DFT results

tetragonal strontium manganese iron arsenide (SrMnFeAs2) (#119) by DFT-r2SCAN → N(EF) 0.080 per eV per atom